Computed values

When defect chalcopyrite zinc gallium selenide in No. 82 is calculated with B3LYP, the cell volume V (14 atoms) is 362.3 Å³.
When orthorhombic Ta2NiRh5 in No. 55 is calculated with r²SCAN, the cell volume V is 225.1 Å³ and the number of formula units Z is 2.
When cubic RhRuAl2 in No. 225 is calculated with r2SCAN+rVV10, the cell volume V is 210.3 Å³ and the number of formula units Z is 4.
When monoclinic Ac2NpPuN6 in No. 14 is calculated with r²SCAN, the cell volume V is 312.8 Å³, the number of formula units Z is 2 and the volume per atom is 15.64 Å³.
We ran GGA-PBEsol on monoclinic Pb4Zn2N2AsP in No. 6 and found that its cell volume V (10 atoms) is 218.1 Å³.
We ran SevenNet-l3i5 (machine-learned potential) on tetragonal MgZr2Pt9 in No. 123 and found that its cell volume V (Z = 1) is 196.4 Å³.
We ran GGA-PBEsol on tetragonal Li4Cd2SnPd in No. 123 and found that its cell volume V (Z = 1) is 130.0 Å³ and its volume per atom is 16.25 Å³.
When Ni5Ir in P4/mmm is calculated with GGA-PBEsol, the cell volume V (6 atoms) is 66.80 Å³ and the volume per atom is 11.13 Å³.
We ran LDA on orthorhombic Sc3As2S in No. 71 and found that its cell volume V is 221.2 Å³ and its number of atoms in the cell is 12.
We ran HSE on tetragonal Rb4OBr2 in No. 139 and found that its cell volume V is 522.5 Å³ and its number of atoms in the cell is 14.
We ran GGA-PBEsol on CuGePS in R3m and found that its cell volume V (hexagonal axes) is 221.3 Å³ and its number of atoms in the cell is 12.
When orthorhombic Sn2GeSiS8 in No. 35 is calculated with GGA-PBEsol, the cell volume V is 498.5 Å³, the number of formula units Z is 2 and the volume per atom is 20.77 Å³.
When monoclinic Mg3O2S in No. 12 is calculated with r2SCAN+rVV10, the cell volume V (144 atoms) is 1974 Å³.
We ran r²SCAN on orthorhombic In4GaP3Bi2 in No. 44 and found that its cell volume V is 583.4 Å³ and its number of atoms in the cell is 20.
We ran SevenNet-l3i5 (machine-learned potential) on cubic Rh2Sb in No. 225 and found that its cell volume V (Z = 4) is 220.4 Å³ and its volume per atom is 18.37 Å³.
We ran GGA-PBEsol on hexagonal gallium nitride in No. 194 and found that its cell volume V is 38.56 Å³ and its number of atoms in the cell is 4.